Computed values

Calculations on Au4IrO4 in I4/m with r2SCAN yield a unit cell volume (Z = 2) of 422.1 Å³ and a volume per atom of 23.45 Å³.
With HISS, we obtain for Nb2RuAg3 in P63/mmc a unit cell volume of 204.5 Å³ and a number of formula units Z of 2.
With PBE, we obtain for Ag a volume of the unit cell (4 atoms) of 71.34 Å³ and a volume per atom of 17.83 Å³.
With r2SCAN, we obtain for Ba2CuAg3O4 in C2/m a conventional cell volume (Z = 2) of 360.6 Å³ and a volume per atom of 18.03 Å³.
With PBEsol, we obtain for HfO6Sc2Sr in R32 a cell volume V (hexagonal axes) of 372.8 Å³ and a number of formula units Z of 3.
With SevenNet-0 (machine-learned potential), we obtain for GeSSe in C2 (remark: doubtful: it relaxed to a cell whose proportions differ from the given one's by over 8%) a volume of the conventional unit cell (12 atoms) of 329.6 Å³.
Calculations on AsKMg in P6_3mc with PBEsol yield a volume of the conventional unit cell (Z = 2) of 194.2 Å³ and a volume per atom of 32.37 Å³.
With r2SCAN, we obtain for IrRuSnTi in I-4m2 a cell volume V (Z = 2) of 124.6 Å³.
With r²SCAN+U+rVV10, we obtain for Tl2TiCl5 in P4/mmm a unit-cell volume of 231.4 Å³, a number of atoms in the cell of 8 and a volume per atom of 28.92 Å³.
With PBEsol, we obtain for roquesite (CuInS2) a unit cell volume (Z = 4) of 332.5 Å³.
Calculations on CNZr8 in Fm-3m with OFR2 yield a unit cell volume (40 atoms) of 762.6 Å³.
With r2SCAN, we obtain for Au3C6CdKN6 in C2 a unit cell volume of 671.8 Å³ and a number of formula units Z of 2.
With PET-MAD-S 1.6 (machine-learned potential), we obtain for AsGa3InSb3 in Amm2 a unit cell volume (16 atoms) of 463.0 Å³.
With PBE, we obtain for AsIn a unit cell volume (8 atoms) of 237.2 Å³.
Calculations on PdRh in R-3m with vdW-DF2 yield a unit-cell volume (hexagonal axes) of 96.66 Å³ and a number of formula units Z of 3.
Calculations on Ta2Ni3Rh in Amm2 with PBEsol yield a conventional cell volume of 160.8 Å³ and a number of atoms in the cell of 12.